Computed values

trigonal SrTh₂H₆ (P3̄m1) by the RPA on the volume (on r2SCAN's orbitals) -> volume by the RPA 14.03 Å³ per atom